DFT results

Be3Co2Si (I4/mmm) by r2SCAN -> conventional cell volume (Z = 4) 215.8 Å³
Ni3TlBiS2 (R-3m) by r2SCAN -> unit cell volume (hexagonal axes) 367.7 Å³, number of atoms in the cell 21
Y4SbAsS3 (P-6m2) by PBE -> cell volume V (9 atoms) 236.0 Å³
PtNa2IBr5 (P1) by r2SCAN+D3(BJ) -> unit cell volume 260.0 Å³, number of formula units Z 1, volume per atom 28.89 Å³